* Na₃Zn₂AuO₃ (P6̄2m): r²SCAN+rVV10 unit cell volume 164.2 Å³, number of atoms in the cell 9, volume per atom 18.24 Å³
* TlH2SCl (Pmma): r²SCAN+rVV10 volume of the unit cell (Z = 2) 228.9 Å³
* PdBaAs (P-6m2): DFT (LDA) unit cell volume (Z = 1) 74.16 Å³
* Co₂Pt₃Ni₂ (I4mm): SevenNet-0 (machine-learned potential) conventional cell volume (14 atoms) 181.9 Å³
* InPbSi (P63/mmc): MACE-MPA-0 (machine-learned potential) volume of the conventional unit cell 152.8 Å³, number of atoms in the cell 6, volume per atom 25.46 Å³
* Mg₃Nb₂O₈ (C2/m): DFT-PBEsol unit-cell volume (26 atoms) 305.5 Å³
* tetragonal tungsten disilicide: DFT (LDA) conventional cell volume (Z = 2) 78.83 Å³
* LiAgO₂ (C2/c): SevenNet-l3i5 (machine-learned potential) cell volume V 205.0 Å³, number of formula units Z 4, volume per atom 12.81 Å³
* LaMgBi (I4/mmm): r²SCAN+rVV10 cell volume 351.4 Å³, number of atoms in the cell 12
* Zr₃NbN₄ (Pmm2): SevenNet-0 (machine-learned potential) cell volume V (Z = 1) 95.42 Å³
* CoNiSi₂ (Pmc2₁): SevenNet-l3i5 (machine-learned potential) unit cell volume 95.81 Å³, number of atoms in the cell 8
* Ca₂AgCuAs₂ (P6̄m2): DFT-PBEsol unit cell volume 123.4 Å³, number of formula units Z 1